Computed values

[HSE06] In4NAs2P [P3m1]: cell volume = 194.3 Å³, number of formula units Z = 1
[HSE06] Pd10ZnAg [C2/m]: cell volume V (24 atoms) = 361.2 Å³
[HSE06] MnCr2Co3 [C2/m]: cell volume (12 atoms) = 122.5 Å³
[PET-OMat-S (machine-learned potential)] Sr5S4Se [C2/m]: unit cell volume = 570.7 Å³, number of formula units Z = 2
[r²SCAN+rVV10] RbKPbSnBr2Cl4 [P21/m]: unit cell volume (20 atoms) = 602.8 Å³
[LDA] SnO2 [P3121]: cell volume V = 138.7 Å³, number of formula units Z = 3
[MACE-MPA-0 (machine-learned potential)] PtCu5 [R-3m]: unit cell volume (hexagonal axes, Z = 3) = 280.8 Å³
[r2SCAN] Ge2N3H [P-3]: unit cell volume (Z = 6) = 520.6 Å³
[r2SCAN] Ni4Pt3 [R3]: cell volume V (hexagonal axes, Z = 3) = 270.1 Å³, volume per atom = 12.86 Å³
[PET-OMat-S (machine-learned potential)] ZrPtSi2 [Pmn21]: unit-cell volume (Z = 2) = 127.2 Å³
[MACE-MPA-0 (machine-learned potential)] Ca2HgGe [Fm-3m]: unit-cell volume = 410.2 Å³, number of atoms in the cell = 16
[r²SCAN+D3] LiLuO2 [I41/amd]: unit cell volume (Z = 4) = 186.1 Å³
[PBEsol] Cs2PbClI3Br2 [Fmm2]: cell volume (36 atoms) = 1414 Å³
[PBEsol] cubic barium metastannate [Pm-3m]: unit-cell volume (Z = 1) = 73.53 Å³
[r²SCAN+SOC] RhPtAl2 [Fm-3m]: unit-cell volume = 220.5 Å³, number of atoms in the cell = 16, volume per atom = 13.78 Å³
[r²SCAN+rVV10] Ti6N2O [P-31m]: unit cell volume = 110.0 Å³, number of atoms in the cell = 9